Computed values

SevenNet-l3i5 (machine-learned potential) predicts that TiVMnFe (P4mm) has a conventional cell volume (4 atoms) of 50.14 Å³.
DFT (r2SCAN) gives W3Rh (Immm) a conventional cell volume of 123.9 Å³, a number of atoms in the cell of 8 and a volume per atom of 15.49 Å³.
r2SCAN+rVV10 predicts that Ca3LaPd4N4 (P4/mmm) has a cell volume (Z = 1) of 197.8 Å³ and a volume per atom of 16.48 Å³.
DFT (LDA) gives aluminum nitride a volume of the conventional unit cell of 40.88 Å³, a number of atoms in the cell of 4 and a volume per atom of 10.22 Å³.
DFT (LDA) predicts that AuSe3 (P4/mmm) has a volume of the conventional unit cell of 83.42 Å³ and a number of atoms in the cell of 4.
PBE+U gives Cs2NiF5 (C2/m) a conventional cell volume of 621.1 Å³ and a number of formula units Z of 4.
SevenNet-l3i5 (machine-learned potential) gives SrLa2Cu2O6 (I4/mmm) a unit cell volume of 300.0 Å³, a number of formula units Z of 2 and a volume per atom of 13.64 Å³.
WC gives Ga3BP4 (Amm2) a unit cell volume (Z = 2) of 290.4 Å³.
PET-OMat-S (machine-learned potential) gives SrCu3 (R-3m) a unit cell volume (hexagonal axes) of 240.1 Å³, a number of atoms in the cell of 12 and a volume per atom of 20.01 Å³.
r2SCAN+U+rVV10 predicts that KHgMnBr6 (P-31c) has a conventional cell volume of 580.7 Å³, a number of atoms in the cell of 18 and a volume per atom of 32.26 Å³.
DFT (r2SCAN) gives Y2ScAu6 (C2/m) a unit cell volume (Z = 2) of 365.9 Å³ and a volume per atom of 20.33 Å³.
DFT (r2SCAN) gives Ca2Rh2Sn (Immm) a volume of the unit cell of 220.1 Å³, a number of atoms in the cell of 10 and a volume per atom of 22.01 Å³.
HSE12s gives Cd3BeSe4 (R3m) a cell volume (hexagonal axes) of 620.8 Å³ and a number of formula units Z of 3.
DFT (r2SCAN) gives Zn8TeSe7 (F-43m) a volume of the unit cell of 1501 Å³, a number of atoms in the cell of 64 and a volume per atom of 23.45 Å³.
r2SCAN+rVV10 predicts that Cu2CdSiTe2Se2 (Fmm2) has a cell volume of 792.6 Å³ and a number of formula units Z of 4.
DFT (r2SCAN) predicts that La12Ni6Te (Im-3) has a volume of the conventional unit cell (Z = 2) of 1087 Å³.
DFT (r2SCAN) predicts that Hf3NiGe3 (C2/m) has a volume of the conventional unit cell of 471.8 Å³, a number of atoms in the cell of 28 and a volume per atom of 16.85 Å³.
DFT (r2SCAN) predicts that Ca2Ag3Al14 (R3m) has a volume of the unit cell (hexagonal axes) of 1037 Å³, a number of formula units Z of 3 and a volume per atom of 18.20 Å³.
optB88-vdW gives CuInZrSe3 (P2_1/m) a cell volume (12 atoms) of 298.3 Å³.
DFT-PBEsol gives MgIrNiGa (I-4m2) a cell volume V of 106.7 Å³ and a number of atoms in the cell of 8.
rSCAN predicts that CaCu2In (Fm-3m) has a cell volume V (16 atoms) of 293.4 Å³ and a volume per atom of 18.34 Å³.
DFT-PBEsol predicts that Ba4GeBr10 (I4/m) has a volume of the unit cell (Z = 2) of 1044 Å³.
MS-PBEl gives SnB (R3m) a volume of the unit cell (hexagonal axes, 12 atoms) of 195.2 Å³.
DFT-PBEsol predicts that InAl3P4 (R3m) has a cell volume (hexagonal axes) of 518.8 Å³ and a number of formula units Z of 3.